r2SCAN meta-GGA run on Sr3Cu4Sb4 (Immm) finished: states at Fermi level with spin-orbit coupling = 0.14 per eV per atom
r2SCAN meta-GGA run on Pt3FeNb (#15) finished: states at Fermi level with spin-orbit coupling = 0.57 per eV per atom, cohesive energy with spin-orbit coupling = 5.81 eV/atom
r2SCAN meta-GGA run on AuCuLaCa (#216) finished: states at Fermi level with spin-orbit coupling = 0.66 per eV per atom
r2SCAN meta-GGA run on IrCoGe (#62) finished: states at Fermi level with spin-orbit coupling = 0.51 per eV per atom
r²SCAN+rVV10 run on PaLa2Li3Se6 (#12) finished: states at Fermi level with spin-orbit coupling = 0.53 per eV per atom
r2SCAN meta-GGA run on YIrIn4 (Cmcm) finished: states at Fermi level with spin-orbit coupling = 0.34 per eV per atom
r2SCAN meta-GGA run on Ta5P3 (#62) finished: states at Fermi level with spin-orbit coupling = 0.47 per eV per atom, cohesive energy with spin-orbit coupling = 6.81 eV/atom
r2SCAN meta-GGA run on Pd3MoHf4 (#123) finished: states at Fermi level with spin-orbit coupling = 0.85 per eV per atom
r2SCAN meta-GGA run on TiTaMoRh (F-43m) finished: states at Fermi level with spin-orbit coupling = 0.34 per eV per atom
r2SCAN meta-GGA run on Mg4NiPt15 (P4/mmm) finished: states at Fermi level with spin-orbit coupling = 0.93 per eV per atom, cohesive energy with spin-orbit coupling = 4.92 eV/atom
r2SCAN meta-GGA run on La3Ir2Ga4 (C2/m) finished: states at Fermi level with spin-orbit coupling = 0.67 per eV per atom
r2SCAN meta-GGA run on ordered Hf0.5Ti1.5Zn (#99) finished: states at Fermi level with spin-orbit coupling = 0.87 per eV per atom, cohesive energy with spin-orbit coupling = 3.99 eV/atom
r2SCAN meta-GGA run on In4Ag3PtBa2 (#115) finished: states at Fermi level with spin-orbit coupling = 0.55 per eV per atom
r2SCAN meta-GGA run on CuPd3Sr2Sb4 (#115) finished: states at Fermi level with spin-orbit coupling = 0.38 per eV per atom
r2SCAN meta-GGA run on PtY2Ge (#11) finished: states at Fermi level with spin-orbit coupling = 0.19 per eV per atom
r2SCAN meta-GGA run on In6Au12Ca (#148) finished: states at Fermi level with spin-orbit coupling = 0.32 per eV per atom
r²SCAN+rVV10 run on La2Ac3N4 (P-3m1) finished: states at Fermi level with spin-orbit coupling = 0.25 per eV per atom
r2SCAN meta-GGA run on SnAlMg2 (#11) finished: states at Fermi level with spin-orbit coupling = 0.23 per eV per atom
r2SCAN meta-GGA run on AgAu4Zn5 (P4/mmm) finished: states at Fermi level with spin-orbit coupling = 0.23 per eV per atom
r2SCAN meta-GGA run on GaPdIrHf (#216) finished: states at Fermi level with spin-orbit coupling = 0.50 per eV per atom
r2SCAN meta-GGA run on PtMg4Y (#51) finished: states at Fermi level with spin-orbit coupling = 0.47 per eV per atom, cohesive energy with spin-orbit coupling = 3.15 eV/atom
r2SCAN meta-GGA run on Al4Au3La2Ge (#115) finished: states at Fermi level with spin-orbit coupling = 0.36 per eV per atom
r²SCAN+rVV10 run on ThBiTe (#129) finished: states at Fermi level with spin-orbit coupling = 0.49 per eV per atom
r²SCAN+rVV10 run on Ba2IrGa2 (R-3m) finished: states at Fermi level with spin-orbit coupling = 0.70 per eV per atom